{"formula": "hcp Ru", "sg": "P63/mmc", "xc": "r²SCAN", "DOS near E_F (about ±0.2 eV) [states/eV per atom]": 0.774, "mean carrier speed at the Fermi energy [10⁵ m/s]": 6.762}
{"formula": "PtSe", "sg": "R3m, no. 160", "case": "(0001) biaxial strain, ε = +2%", "xc": "r2SCAN+SOC", "DOS near E_F (about ±0.2 eV) [states/eV per atom]": 0.459, "strain-induced change in total energy [meV per atom]": 8.477, "average of the two in-plane principal stresses (tension taken as positive) [GPa]": 3.384}
{"formula": "PbKSb", "sg": "P4/nmm, no. 129", "xc": "DFT-LDA", "DOS near E_F (about ±0.2 eV) [states/eV per atom]": 0.368}
{"formula": "Ga2V2Y", "sg": "I4/mmm, no. 139", "case": "external pressure of 20 GPa", "xc": "HSE", "DOS near E_F (about ±0.2 eV) [states/eV per atom]": 0.616}
{"formula": "Ga2Zn2YCa", "sg": "P-3m1, no. 164", "xc": "r2SCAN-L", "DOS near E_F (about ±0.2 eV) [states/eV per atom]": 0.402}
{"formula": "SnGaTi4", "sg": "P-6m2, no. 187", "xc": "SCAN", "DOS near E_F (about ±0.2 eV) [states/eV per atom]": 0.934}
{"formula": "PdBaSb", "sg": "P-6m2, no. 187", "xc": "GGA-PBEsol", "DOS near E_F (about ±0.2 eV) [states/eV per atom]": 0.706, "mean carrier speed at the Fermi energy [10⁵ m/s]": 4.143, "shear modulus (VRH average) [GPa]": 20.46, "isotropic Young's modulus in the Voigt–Reuss–Hill (VRH) scheme [GPa]": 54.89, "elastic tensor component C11 [GPa]": 104.1, "elastic tensor component C12 [GPa]": 71.80}
{"formula": "SnSbSe2", "sg": "P21/m, no. 11", "xc": "r²SCAN", "DOS near E_F (about ±0.2 eV) [states/eV per atom]": 0.184}
{"formula": "GaTiO3", "sg": "R-3, no. 148", "xc": "GGA-PBEsol", "DOS near E_F (about ±0.2 eV) [states/eV per atom]": 0.413, "spin polarisation in the vicinity of the Fermi level [%]": 78.79, "highest spin moment of any atom [Bohr magnetons]": 0.678}
{"formula": "L12 HfPt3", "sg": "Pm-3m", "case": "-2.25% biaxial strain in the (001) plane, other dimensions held", "xc": "HSE", "DOS near E_F (about ±0.2 eV) [states/eV per atom]": 0.044, "strain-induced change in total energy [meV per atom]": 30.58, "average of the two in-plane principal stresses (tension taken as positive) [GPa]": -14.45}
{"formula": "BaSr", "sg": "Pm-3m", "xc": "HSE03", "DOS near E_F (about ±0.2 eV) [states/eV per atom]": 1.343, "mean carrier speed at the Fermi energy [10⁵ m/s]": 2.645}
{"formula": "WTaTi", "sg": "P3m1, no. 156", "case": "(11-20)-oriented surface, film thickness 11.3 Å", "xc": "DFT-LDA", "DOS near E_F (about ±0.2 eV) [states/eV per atom]": 1.208}